hafnium zirconium oxide HfZrO4 (I4_1md, #109) by r2SCAN meta-GGA (remark: signs depend on the cell's orientation) -> linear electrooptic coefficient r51 (ionic term) -0.06 pm/V, linear electrooptic coefficient r33 (ionic term) -0.01 pm/V, linear electrooptic coefficient r13 (ionic term) 0.01 pm/V